Simulation summary

According to r²SCAN, HfGe₂SiO₈ [Pmmm] has a unit cell volume (12 atoms) of 118.1 Å³ and a volume per atom of 9.844 Å³.
At the r²SCAN level, BaB₂S₆ [Cmce] shows a unit cell volume of 774.4 Å³, a number of formula units Z of 4 and a volume per atom of 21.51 Å³.
According to EAM (force field), TiW₈ [I4/mmm] has a unit cell volume (Z = 2) of 288.2 Å³ and a volume per atom of 16.01 Å³.
At the GGA-PBEsol level, YPt₃B [R-3m] shows a unit cell volume (hexagonal axes, Z = 3) of 236.2 Å³.